Calculations on Sr$_2$HfS$_4$ in I4/mmm, tetragonal with r2SCAN+rVV10 yield a volume of the conventional unit cell (14 atoms) of 357.7 Å³.
With PET-OMat-S+D3(BJ) (machine-learned potential), we obtain for W$_2$MoS$_4$Se$_2$ in Cm, monoclinic a volume of the conventional unit cell of 328.8 Å³, a number of formula units Z of 2 and a volume per atom of 18.27 Å³.